Computed values

formula  symmetry  method  result
monoclinic PdTl2Br5Cl  Cm, monoclinic  r²SCAN+rVV10  volume of the conventional unit cell (18 atoms) 513.2 Å³; volume per atom 28.51 Å³
tetragonal InNiCo2C  P4/mmm, tetragonal  DFT (r2SCAN)  cell volume (5 atoms) 56.30 Å³
tetragonal Ag2InAu  P4mm, tetragonal  r²SCAN-L  cell volume 77.51 Å³; number of atoms in the cell 4
hexagonal Cu6AgSi  P-6m2, hexagonal  PET-MAD-S 1.6 (machine-learned potential)  cell volume (Z = 1) 98.57 Å³